the Bethe-Salpeter equation (on r2SCAN's bands) predicts that AgOCN (P21/m, no. 11) has a total oscillator strength of the first bright exciton of 0.27 per nm³, a height of the lowest singlet exciton above the lowest triplet of 411.0 meV, a binding energy of the lowest singlet exciton by the Bethe-Salpeter equation of 0.885 eV and a height of the first bright exciton above the lowest singlet of 308 meV.
the Bethe-Salpeter equation (on r2SCAN's bands) gives beta-Zn2(SeO3)Cl2 a total oscillator strength of the first bright exciton of 0.38 per nm³, a height of the lowest singlet exciton above the lowest triplet of 718.9 meV, a best-polarised oscillator strength of the first bright exciton of 1.1 per nm³, a binding energy of the lowest singlet exciton by the Bethe-Salpeter equation of 1.187 eV, a height of the first bright exciton above the lowest singlet of 74 meV and a separation of the lowest singlet from the first that isn't dark of 25 meV.